DFT results

At the DFT (r2SCAN) level, cubic Hf<sub>3</sub>Co<sub>6</sub>Ga<sub>2</sub> in Im-3m shows a states at Fermi level with spin-orbit coupling of 1.10 per eV per atom.